Simulation summary

Y2Pd2Sn (space group C2/c)
functional: r²SCAN
avg. Bader charge (Y): 1.66 e
avg. Bader charge (Pd): -1.27 e
avg. Bader charge (Sn): -0.79 e

UTcC<sub>2</sub> (space group Pnma, no. 62)
functional: r²SCAN
net magnetic moment μ: 0.27 μ_B/atom

AuTa2S4 (space group Imm2)
functional: r²SCAN
remark: metallic, and in good metals electrons carry most of the heat
ratio of bulk modulus to shear modulus: 2.56
speed of sound (longitudinal): 3.84 km/s
sound velocity v<sub>T</sub> (shear mode): 1.95 km/s
average elastic wave velocity v<sub>m</sub>: 2.18 km/s
Debye temperature θ<sub>D</sub>: 234 K
κ<sub>min</sub>: 0.56 W m-1 K-1

Ti<sub>3</sub>MoCo<sub>2</sub>Si<sub>2</sub>Ge (space group Pm, no. 6)
functional: r²SCAN
calculated bandgap energy: 0.00 eV

Sc<sub>3</sub>Cu<sub>4</sub>Si<sub>4</sub> (space group Immm, no. 71)
functional: r²SCAN
square root of the a-axis mean-square displacement of Si at 298 K: 0.068 Å
root-mean-square displacement of silicon atoms along b at 298 K: 0.078 Å
√⟨u_c²⟩ of Si at 298 K: 0.071 Å

La<sub>3</sub>P<sub>2</sub>S (space group P-3m1, no. 164)
functional: r²SCAN+rVV10
unscreened free-carrier plasma energy ħω_p: 3.68 eV
lowest of the three principal unscreened plasma energies: 3.40 eV
ħω of the lowest plasmon: 1.27 eV
spectral width of the transmission window above the plasmon: 0.50 eV
opaque-surface solar absorptance α<sub>sol</sub>: 63 %
T<sub>lum</sub> (film thickness 10 nm): 57 %

Rb<sub>4</sub>RhSbCl<sub>12</sub> (space group P4/mmm, no. 123)
functional: r²SCAN+rVV10
V<sub>zz</sub> at the Rb nucleus: -1.74 ×10²¹ V/m²
EFG asymmetry parameter η at the Rb site: 0.31
magnitude of the Rb quadrupole coupling constant: 5.63 MHz
highest zero-field quadrupole resonance frequency of the Rb nuclei: 2.86 MHz
V<sub>zz</sub> at the Rh nucleus: 0.73 ×10²¹ V/m²
EFG asymmetry parameter η at the Rh site: 0.00

La2BiSbTe2 (space group P-4m2)
functional: r²SCAN+rVV10
second-order elastic constant C<sub>11</sub>: 107 GPa
second-order elastic constant C<sub>12</sub>: 50.9 GPa
second-order elastic constant C<sub>13</sub>: 32.0 GPa
second-order elastic constant C<sub>33</sub>: 87.1 GPa
second-order elastic constant C<sub>44</sub>: 23.2 GPa
second-order elastic constant C<sub>66</sub>: 65.1 GPa